First-principles data

Q: What does r²SCAN+rVV10 give for Fm$\bar{3}$m ThN(100) on P2$_1$ HfZrO$_4$(001) [ferroelectric hafnia (100)]?
A: The shortest nearest-neighbor distance across the interface is 2.42 angstrom and the interface dipole Δ is -1.62 eV.